crystal; space group; functional; RPBE ΔE_ads(*O) [eV]; OOH adsorption energy using the revised PBE functional of Hammer, Hansen and Nørskov [eV]; RPBE adsorption energy of O relative to that of OOH [eV]
Pd2Te; Pnma; RPBE; 2.142; 4.03; -1.89